We ran r²SCAN+rVV10 on AsTe2 (C2/m) and found that its volume of the conventional unit cell (Z = 4) is 353.4 Å³. When La2ScAlO6 (R-3) is calculated with SevenNet-l3i5+D3(BJ) (machine-learned potential), the volume of the conventional unit cell (hexagonal axes, Z = 3) is 362.4 Å³. When ScGa2AlN4 (Pm) is calculated with PET-OMAD-S (machine-learned potential), the volume of the conventional unit cell is 94.52 Å³ and the number of atoms in the cell is 8. We ran HSE06 on RbAgHfF6 (P312) and found that its volume of the conventional unit cell (Z = 1) is 187.2 Å³ and its volume per atom is 20.80 Å³. When Gd2Y3S6 (C2/m) is calculated with r²SCAN, the volume of the conventional unit cell (Z = 2) is 511.3 Å³. When RbCu2Br3 (Cmcm) is calculated with r²SCAN+rVV10, the volume of the conventional unit cell is 650.2 Å³ and the number of atoms in the cell is 24. We ran r²SCAN on WB2 (R-3m) and found that its volume of the conventional unit cell (hexagonal axes) is 164.7 Å³ and its number of atoms in the cell is 18. We ran r²SCANh on Zn3Be8GaTe12 (P1) and found that its volume of the conventional unit cell (48 atoms) is 1185 Å³. We ran LDA on SrIr3B2 (P6/mmm) and found that its volume of the conventional unit cell (Z = 1) is 79.70 Å³. We ran TM on AlVW (P3m1) and found that its volume of the conventional unit cell is 43.79 Å³ and its number of formula units Z is 1. When HfIrBe (P-62m) is calculated with r²SCAN, the volume of the conventional unit cell (9 atoms) is 126.6 Å³. We ran PBEsol on Cd2SSe (C2) and found that its volume of the conventional unit cell is 847.1 Å³ and its number of atoms in the cell is 32. When ScLuO3 (R32) is calculated with PBE, the volume of the conventional unit cell (hexagonal axes) is 389.7 Å³ and the number of formula units Z is 6. When Li3Au (Fm-3m) is calculated with PBEsol, the volume of the conventional unit cell is 240.5 Å³ and the number of formula units Z is 4. We ran r²SCAN on PdAg6 (R-3m) and found that its volume of the conventional unit cell (hexagonal axes) is 357.8 Å³ and its number of formula units Z is 3. When Zn3Ag3AsP2 (P-6) is calculated with PBEsol, the volume of the conventional unit cell (9 atoms) is 150.4 Å³.